Computed values

formula  symmetry  method  result
Mo2Nb3N5  P-6m2, hexagonal  mBEEF  cell volume 104.1 Å³; number of atoms in the cell 10; volume per atom 10.41 Å³
BiTeCl  P63mc  optB86b-vdW  conventional cell volume 197.8 Å³; number of formula units Z 2; volume per atom 32.96 Å³
Ba2ZnAs2  Ibam  r2SCAN  cell volume V (Z = 4) 614.8 Å³
RuPtNi3Al5  P4mm, tetragonal  PET-OMat-S (machine-learned potential)  cell volume V 128.9 Å³; number of formula units Z 1
Sr5Sc2Nb3Te5  I4/mmm, tetragonal  PBEsol  volume of the unit cell 1813 Å³; number of atoms in the cell 60; volume per atom 30.22 Å³
Ga2GeO  I-42d  r2SCAN  unit cell volume (Z = 4) 272.5 Å³
thortveitite-type cadmium diarsenate  -  PET-MAD-S 1.6 (machine-learned potential)  unit-cell volume (22 atoms) 302.0 Å³; volume per atom 13.73 Å³
A15 Nb3Pt  -  r2SCAN  unit cell volume 138.3 Å³; number of formula units Z 2
NaTbSe2  I41/amd  rev-vdW-DF2  cell volume 400.2 Å³; number of formula units Z 4; volume per atom 25.01 Å³
Sc3Ti3FeBiSb  P-62m, hexagonal  SevenNet-0 (machine-learned potential)  cell volume V (18 atoms) 362.4 Å³
CaAuAs  P63mc, hexagonal  PBEsol  cell volume 129.8 Å³; number of atoms in the cell 6; volume per atom 21.64 Å³
Ti7Ni3  P63mc  EAM (force field)  unit-cell volume 320.7 Å³; number of formula units Z 2
TaVO5  I4mm  PET-OMAD-S+D3(BJ) (machine-learned potential)  volume of the conventional unit cell (14 atoms) 235.4 Å³
Pb2Sn2SeS2Te  Amm2, orthorhombic  r²SCAN+rVV10  unit-cell volume 436.9 Å³; number of formula units Z 2
W5Mo3  R32, rhombohedral  EAM (force field)  cell volume (hexagonal axes) 398.6 Å³; number of formula units Z 3
Y2CuAu  Fm-3m, cubic  HISS  cell volume V (Z = 4) 358.1 Å³